Calculated properties

[DFT-PBE] HfNi12Ga3 (P4/mmm): cell volume V (16 atoms) = 188.5 Å³
[DFT-r2SCAN] hexagonal Pd2BiTe (P-6m2): cell volume V (Z = 1) = 88.76 Å³
[DFT-r2SCAN] Co3Ga2Al (P4/mmm): cell volume V = 69.42 Å³, number of atoms in the cell = 6
[MACE-MPA-0 (machine-learned potential)] monoclinic Sc6N3SO2 (C2/m): cell volume V = 293.1 Å³, number of atoms in the cell = 24
[r2SCANh] alpha-Sn2P2O7 (P21/c): cell volume V (22 atoms) = 340.1 Å³
[DFT-r2SCAN] FePd6AlB (P4): cell volume V (Z = 2) = 251.6 Å³
[DFT-r2SCAN] cubic Mg4Rh7As6 (Im-3m): cell volume V = 527.7 Å³, number of formula units Z = 2
[PET-OMat-S (machine-learned potential)] TiCrC2 (R-3m): cell volume V (hexagonal axes, Z = 3) = 111.5 Å³
[DFT-r2SCAN] rhombohedral MoFe3Al6Si2 (R-3m): cell volume V (hexagonal axes, Z = 6) = 991.4 Å³
[DFT-r2SCAN] rhombohedral YFe3CoSb12 (R-3): cell volume V (hexagonal axes) = 1134 Å³, number of atoms in the cell = 51, volume per atom = 22.23 Å³
[DFT (LDA)] rock-salt InSe (Fm-3m): cell volume V = 188.8 Å³, number of formula units Z = 4, volume per atom = 23.61 Å³
[revPBE] rhombohedral Li3Al2 (R-3m): cell volume V (hexagonal axes, 15 atoms) = 249.3 Å³, volume per atom = 16.62 Å³